Simulation summary

BeAl₂SiN₄ (#31) by G₀W₀@r²SCAN -> calculated Eg,dir − Eg (G0W0, no excitonic effects) 0.02 eV
SrMo5O8 (P21/c) by G₀W₀@r²SCAN -> calculated Eg,dir − Eg (G0W0, no excitonic effects) 0.00 eV